r2SCAN run on tetragonal Ta4Ni4Ir5 (I4/m, No. 87) finished: electric field gradient V_zz at Ta = -13.9 ×10²¹ V/m², EFG asymmetry (Ta) = 0.58, abs(C_Q) for Ta = 1069 MHz, highest zero-field quadrupole resonance frequency of the Ta nuclei = 221 MHz, electric field gradient V_zz at Ni = -2.03 ×10²¹ V/m², EFG asymmetry (Ni) = 0.03
r2SCAN run on tetragonal Ti2CoRh (P4/mmm, No. 123) finished: electric field gradient V_zz at Ti = 0.23 ×10²¹ V/m², EFG asymmetry (Ti) = 0.93, abs(C_Q) for Ti = 1.39 MHz, highest zero-field quadrupole resonance frequency of the Ti nuclei = 0.270 MHz, electric field gradient V_zz at Co = -2.07 ×10²¹ V/m², EFG asymmetry (Co) = 0.00
r2SCAN+U+rVV10 run on AgMo6Br13 (P-1) finished: electric field gradient V_zz at Ag = 6.50 ×10²¹ V/m², EFG asymmetry (Ag) = 0.57
r2SCAN run on tetragonal CaRh2As2 (I4/mmm, No. 139) finished: electric field gradient V_zz at Ca = -0.77 ×10²¹ V/m², EFG asymmetry (Ca) = 0.00, abs(C_Q) for Ca = 0.761 MHz, highest zero-field quadrupole resonance frequency of the Ca nuclei = 0.163 MHz, electric field gradient V_zz at Rh = -1.00 ×10²¹ V/m², EFG asymmetry (Rh) = 0.00
r2SCAN+U run on trigonal Rb3MgMn2F9 (P-3m1, No. 164) finished: electric field gradient V_zz at Mg = 0.072 ×10²¹ V/m², EFG asymmetry (Mg) = 0.00, abs(C_Q) for Mg = 0.347 MHz, highest zero-field quadrupole resonance frequency of the Mg nuclei = 0.104 MHz, electric field gradient V_zz at Mn = -0.126 ×10²¹ V/m², EFG asymmetry (Mn) = 0.00
r2SCAN+U+rVV10 run on TlCu2TcCl8 (P-1) finished: electric field gradient V_zz at Tl = -12.2 ×10²¹ V/m², EFG asymmetry (Tl) = 0.20, electric field gradient V_zz at Cu = -6.32 ×10²¹ V/m², EFG asymmetry (Cu) = 0.38, abs(C_Q) for Cu = 33.6 MHz, highest zero-field quadrupole resonance frequency of the Cu nuclei = 17.2 MHz
r2SCAN run on ScCu5Ga2 (P4/mmm) finished: electric field gradient V_zz at Sc = -1.11 ×10²¹ V/m², EFG asymmetry (Sc) = 0.00, abs(C_Q) for Sc = 5.88 MHz, highest zero-field quadrupole resonance frequency of the Sc nuclei = 1.26 MHz
r2SCAN+rVV10 run on monoclinic Fr4P2S6 (C2/m, No. 12) finished: electric field gradient V_zz at P = -0.39 ×10²¹ V/m², EFG asymmetry (P) = 0.67
r2SCAN+rVV10 run on monoclinic (Br5)(AsF6) (C2/c, No. 15) finished: electric field gradient V_zz at As = 2.35 ×10²¹ V/m², EFG asymmetry (As) = 0.13, abs(C_Q) for As = 17.6 MHz, highest zero-field quadrupole resonance frequency of the As nuclei = 8.84 MHz
r2SCAN run on trigonal TiTa3Cr8 (P3m1, No. 156) finished: electric field gradient V_zz at Ti = 0.51 ×10²¹ V/m², EFG asymmetry (Ti) = 0.00, abs(C_Q) for Ti = 3.02 MHz, highest zero-field quadrupole resonance frequency of the Ti nuclei = 0.647 MHz
r2SCAN+rVV10 run on rhombohedral Tl2Pb3HgCl8 (R3m, No. 160) finished: electric field gradient V_zz at Pb = -10.0 ×10²¹ V/m², EFG asymmetry (Pb) = 0.70
r2SCAN run on orthorhombic Ti3Fe4Ge2Si2 (Immm, No. 71) finished: electric field gradient V_zz at Si = 2.46 ×10²¹ V/m², EFG asymmetry (Si) = 0.65
r2SCAN run on D019 Mg3Al finished: electric field gradient V_zz at Mg = 0.18 ×10²¹ V/m², EFG asymmetry (Mg) = 0.95, abs(C_Q) for Mg = 0.875 MHz, highest zero-field quadrupole resonance frequency of the Mg nuclei = 0.233 MHz, electric field gradient V_zz at Al = 0.02 ×10²¹ V/m²
r2SCAN run on tetragonal RaGd2PdO5 (P4/mbm, No. 127) finished: electric field gradient V_zz at Ra = -20.6 ×10²¹ V/m², EFG asymmetry (Ra) = 0.00, electric field gradient V_zz at Gd = 11.2 ×10²¹ V/m², EFG asymmetry (Gd) = 0.07, abs(C_Q) for Gd = 344 MHz, highest zero-field quadrupole resonance frequency of the Gd nuclei = 172 MHz
r2SCAN run on tetragonal Sr2Ni3ZnGe4 (P-4m2, No. 115) finished: electric field gradient V_zz at Sr = 2.34 ×10²¹ V/m², EFG asymmetry (Sr) = 0.62, abs(C_Q) for Sr = 17.2 MHz, highest zero-field quadrupole resonance frequency of the Sr nuclei = 2.78 MHz, electric field gradient V_zz at Zn = -0.31 ×10²¹ V/m², EFG asymmetry (Zn) = 0.00
r2SCAN run on orthorhombic Sc5Pd6Ga (Immm, No. 71) finished: electric field gradient V_zz at Ga = 1.36 ×10²¹ V/m², EFG asymmetry (Ga) = 0.54, abs(C_Q) for Ga = 5.63 MHz, highest zero-field quadrupole resonance frequency of the Ga nuclei = 2.95 MHz